DFT results

1. Mo₇Ti (space group P4/mmm, tetragonal): HISS+SOC unit-cell volume 122.5 Å³, number of formula units Z 1, volume per atom 15.31 Å³
2. F₃LiMoNa₂O₃ (space group R3, rhombohedral): DFT (PBEsol) unit-cell volume (hexagonal axes, 30 atoms) 371.9 Å³
3. NSr (space group C2/m, monoclinic): SOGGA unit-cell volume 331.0 Å³, number of atoms in the cell 16
4. ordered Ga₀.₂₅Al₀.₇₅N (space group Pm, monoclinic): PET-OMAD-S (machine-learned potential) unit-cell volume (8 atoms) 85.59 Å³
5. ordered Ga₀.₇₅Al₀.₂₅As₀.₇₅Sb₀.₂₅ (space group R3m, rhombohedral): GAM unit-cell volume (hexagonal axes, 24 atoms) 630.3 Å³, volume per atom 26.26 Å³
6. BaGe₇N₁₀ (space group Pc, monoclinic): r2SCAN meta-GGA unit-cell volume 500.4 Å³, number of atoms in the cell 36
7. Ra₃SrTe₄ (space group Cmmm, orthorhombic): DFT-LDA unit-cell volume 672.6 Å³, number of formula units Z 2, volume per atom 42.04 Å³
8. MoNb₅ (space group Cmmm, orthorhombic): optB88-vdW unit-cell volume 211.9 Å³, number of formula units Z 2, volume per atom 17.66 Å³
9. cubic InP (space group F-43m, cubic): r2SCAN meta-GGA unit-cell volume (8 atoms) 206.1 Å³
10. Pd₂Pt₂SSeTe₂ (space group P3m1, trigonal): PET-OMat-S (machine-learned potential) unit-cell volume 161.2 Å³, number of formula units Z 1
11. Ta₇V (space group Pmmm, orthorhombic): DFT (PBEsol) unit-cell volume 137.4 Å³, number of formula units Z 1
12. D019 Mg₀.₂₅Cd₀.₇₅: DFT (PBEsol) unit-cell volume 159.1 Å³, number of atoms in the cell 8, volume per atom 19.89 Å³